First-principles data

Within r2SCAN+rVV10 with HSE06 band edges, MgAl2S4 on In2Se3-oct (remark: unreliable, as it has next to no gap) is found to have an E_c(top layer) - E_c(bottom layer) of 2.06 eV.

Within r2SCAN+rVV10 with HSE06 band edges, PtTeS on MoSSe is found to have an E_c(top layer) - E_c(bottom layer) of -1.44 eV.

Within r2SCAN+rVV10 with HSE06 band edges, a calcium iodide/platinum ditelluride van der Waals heterostructure is found to have an E_c(top layer) - E_c(bottom layer) of 1.44 eV.

a germanium selenide/phosphorene van der Waals heterostructure was studied in r2SCAN+rVV10 with HSE06 band edges, where its E_c(top layer) - E_c(bottom layer) equals 0.612 eV.

Within r2SCAN+rVV10 with HSE06 band edges, a tungsten ditelluride/In2Se3-oct van der Waals heterostructure (remark: unreliable, as it has next to no gap) is found to have an E_c(top layer) - E_c(bottom layer) of 1.05 eV.

a WSi2N4/PtSTe van der Waals heterostructure was studied in r2SCAN+rVV10 with HSE06 band edges, where its E_c(top layer) - E_c(bottom layer) equals 0.707 eV.

a gallium germanium telluride/WSeTe van der Waals heterostructure was studied in r2SCAN+rVV10 with HSE06 band edges, where its E_c(top layer) - E_c(bottom layer) equals -0.544 eV.

a CaFI/SiH van der Waals heterostructure was studied in r2SCAN+rVV10 with HSE06 band edges, where its E_c(top layer) - E_c(bottom layer) equals 0.871 eV.